Calculated properties

When HgFe2O4 [Fd-3m] (temperature: 300, grain: 50) is calculated with Boltzmann equation in PET-OMat, on a structure that the potential relaxed and DFT didn't, the avg. phonon linewidth/frequency (300 K, BTE, ML potential) is 3.39 %, the off-diagonal fraction κOD/κL at room temperature (phonon Boltzmann transport, MLFF) is 13.63 %, the proportion of heat-carrying phonon scattering due to 4-phonon interactions at room temperature (Peierls-Boltzmann equation, machine-learning force field) is 8.5 % and the phonon mean-free-path at a normalised accumulated thermal conductivity of 0.5 at room temperature (Peierls–Boltzmann equation, ML interatomic potential) is 5.8 nm.